{"compound": "RbNaPbO₃", "space_group": "Cmcm", "method": "HSEsol", "volume [A^3/atom]": 17.2}
{"compound": "Lu₃Si₅ contact to AlGaAs₂(001)", "method": "r²SCAN", "specific interfacial energy [J m-2]": 0.33}
{"compound": "SrCa₂Cu", "space_group": "Cmcm", "method": "r²SCAN", "crystal density [g/cm^3]": 2.71}
{"compound": "ZrPt3 on AlP(110)", "method": "r2SCAN with HSE06 band edges", "remark": "this method failed its lab check", "barrier height ΦBn [eV]": 0.45, "barrier height ΦBp [eV]": 1.81}
{"compound": "Fd-3m Si(111) on R-3c IrF3(0001)", "method": "r2SCAN+rVV10", "work of interfacial separation [J m-2]": 4.04, "shortest nearest-neighbour distance across the interface [Å]": 1.66}
{"compound": "MgNiPt₆", "space_group": "P4/mmm", "method": "r²SCAN", "largest magnetic moment from the spin density integrated over an atomic sphere [Bohr magnetons]": 1.03}
{"compound": "CuNbO3", "space_group": "C2/m", "method": "r²SCAN", "static k value": 18.3}
{"compound": "Sr2CoNpO6", "space_group": "P21/c", "method": "r2SCAN+U", "valence band effective density of states Nv at room temperature [cm⁻³]": 6.2e+20, "ΔE to next VB (same spin) [eV]": 0.00, "separation of the valence-band edges of the two spin channels [eV]": 0.05}
{"compound": "Ba₈AuP₅", "space_group": "I4̄", "method": "r2SCAN+rVV10", "16 component of the elastic stiffness tensor in Voigt notation [GPa]": -2.4}
{"compound": "Ti3VAl2N2", "space_group": "P3m1", "method": "HSE06", "calculated band gap Eg [eV]": 0.00}
{"compound": "La₃Ir₈In", "space_group": "R3m", "method": "r²SCAN", "average interband dielectric loss factor ε″ over the 800–2500 nm band": 55}
{"compound": "Ti₃Ni₂Rh", "space_group": "P2/m", "method": "r²SCAN", "product of resistivity and electron mean free path along the least favourable axis [×10⁻¹⁶ Ω m²]": 15.6}